First-principles data

PBE0 predicts that D024 HfPd3 (space group P63/mmc) has a cell volume V (16 atoms) of 252.8 Å³.
r2SCAN+SOC predicts that ordered In0.75Al0.25P0.625As0.375 (space group Cm) has a conventional cell volume of 807.7 Å³ and a number of atoms in the cell of 32.